Computed values

Crystal, Space group, Theory, Result
monoclinic C₉H₆BrClS, "P2₁/c, no. 14", r²SCAN+rVV10, energy above hull 159 meV/atom; cohesive energy 4.98 eV/atom; density 1.98 g/cm³
orthorhombic lithium tantalum oxide (Li₃TaO₄), "Pmn2₁, no. 31", r²SCAN, energy above hull 42 meV/atom; cohesive energy 5.67 eV/atom; density 4.94 g/cm³; formation energy with spin-orbit coupling -2.667 eV/atom